Computed values

Ca2FeSi2 (C2/m, no. 12) by r2SCAN meta-GGA → intraband plasma frequency 0.90 eV, root-mean-square Fermi velocity 1.69 ×10⁵ m/s, ρ_0λ product 108 ×10⁻¹⁶ Ω m², lowest Drude plasma frequency 0.76 eV, maximum Drude plasma frequency 1.01 eV, figure of merit ρλ along the optimal transport axis 85.3 ×10⁻¹⁶ Ω m²
Lu4Zr3O12 (P1, no. 1) by r2SCAN meta-GGA → vibrational Helmholtz free energy at 50 K 63 meV per atom, vibrational Helmholtz free energy at 100 K 61 meV per atom, vibrational Helmholtz free energy at 200 K 51 meV per atom, vibrational Helmholtz free energy at 298 K 34 meV per atom, vibrational Helmholtz free energy at 600 K -56 meV per atom, vibrational Helmholtz free energy at 1000 K -232 meV per atom
LaHfTa3O11 (C2, no. 5) by r2SCAN meta-GGA → shear modulus of elasticity 66.9 GPa, Young's modulus 178 GPa, Poisson's ratio ν 0.33, density 8.08 g/cm3, incompressibility K 176 GPa, A^U 1.1
FeSbTe (P21/c, no. 14), (0 0 1) slab by r2SCAN meta-GGA → workfunction 4.7 eV
LaAu2ZnAl2 (P-3m1, no. 164) by r2SCAN meta-GGA → imaginary dielectric function ε_2 (interband only) at 0.5 eV 43, imaginary dielectric function ε_2 (interband only) at 0.75 eV 33, imaginary dielectric function ε_2 (interband only) at 1 eV 27, imaginary dielectric function ε_2 (interband only) at 1.25 eV 24, imaginary dielectric function ε_2 (interband only) at 1.5 eV 21, imaginary dielectric function ε_2 (interband only) at 2 eV 19
K2SiTe5 (I4/mcm) by r2SCAN+rVV10 → computed direct band gap 0.75 eV, computed fundamental gap including spin–orbit effects 0.60 eV
YMg3Ag4 (P4/mmm, no. 123) by r2SCAN meta-GGA → average QTAIM atomic volume of Y 16.0 Å^3, average QTAIM atomic volume of Mg 6.8 Å^3, average QTAIM atomic volume of Ag 30.4 Å^3
Sr2Ir3PdGa4 (P-4m2, no. 115) by r2SCAN meta-GGA → Sr 4d PDOS at E_F (states/eV/Sr atom) 0.26, Ir 5d PDOS at E_F (states/eV/Ir atom) 0.41, Pd 4d PDOS at E_F (states/eV/Pd atom) 0.15, Ga 4s PDOS at E_F (states/eV/Ga atom) 0.063, Ga 4p PDOS at E_F (states/eV/Ga atom) 0.32
MnPdTe4 (C2/m, no. 12) by r2SCAN+rVV10 → Mn 3d PDOS at E_F (states/eV/Mn atom) 0.28, Pd 4d PDOS at E_F (states/eV/Pd atom) 0.24, Te 5s PDOS at E_F (states/eV/Te atom) 0.019, Te 5p PDOS at E_F (states/eV/Te atom) 0.42
amorphous Si23As10Te67 by r2SCAN with HSE06's shift (remark: a learned potential made the glass) → n (λ = 1550 nm) 3.393
Y2Rh (Pnma, no. 62) by r2SCAN meta-GGA → unscreened Drude plasma frequency ħω_p 2.62 eV, lowest of the three principal unscreened plasma energies 1.95 eV, ħω of the lowest plasmon 12.13 eV, solar absorptivity of the opaque material 47 %, luminous transmittance of a 10 nm thick film 26 %, hyperbolic bandwidth 0.00 eV
LiY7Cu16O32 (P1, no. 1) by HSE06 hybrid DFT (remark: the magnetic order is undecided) → spontaneous magnetization 0.00 T